Calculated properties

r2SCAN run on RuZr5 (P4/mmm, No. 123) finished: reflectance (450 nm) = 55 %, reflectance (550 nm) = 54 %, reflectance (633 nm) = 53 %, reflectance (650 nm) = 53 %
r2SCAN run on Fe2NbZr (Fm-3m, No. 225) finished: reflectance (450 nm) = 57 %, reflectance (550 nm) = 57 %, reflectance (633 nm) = 59 %, reflectance (650 nm) = 59 %
r2SCAN run on Cu12GeSi3 (P4/mmm, No. 123) finished: reflectance (450 nm) = 49 %, reflectance (550 nm) = 77 %, reflectance (633 nm) = 84 %, reflectance (650 nm) = 84 %
r²SCAN+rVV10 run on GeLa2S (R-3m, No. 166) finished: reflectance (450 nm) = 33 %, reflectance (550 nm) = 29 %, reflectance (633 nm) = 33 %, reflectance (650 nm) = 33 %
r2SCAN run on HfSc2Se4 (C2/m, No. 12) finished: reflectance (450 nm) = 26 %, reflectance (550 nm) = 18 %, reflectance (633 nm) = 21 %, reflectance (650 nm) = 25 %
r2SCAN run on AlAuTa (P4/nmm, No. 129) finished: reflectance (450 nm) = 48 %, reflectance (550 nm) = 57 %, reflectance (633 nm) = 56 %, reflectance (650 nm) = 56 %
r2SCAN run on VAl14 (P42/mnm) finished: reflectance (450 nm) = 81 %, reflectance (550 nm) = 78 %, reflectance (633 nm) = 78 %, reflectance (650 nm) = 77 %
r2SCAN run on Au3Ge4La2Ni (P-4m2, No. 115) finished: reflectance (450 nm) = 47 %, reflectance (550 nm) = 53 %, reflectance (633 nm) = 55 %, reflectance (650 nm) = 55 %